{"formula": "(0 1 1)-oriented N3 Sc2 Zr1 surface", "sg": "Immm", "case": "terminated by a half-occupied layer of Sc over N and Zr", "xc": "DFT (r2SCAN)", "work function [eV]": 2.54}
{"formula": "(3 1 -1)-oriented B1 N2 Ti4 surface", "sg": "C2/m", "xc": "DFT (r2SCAN)", "work function [eV]": 3.87}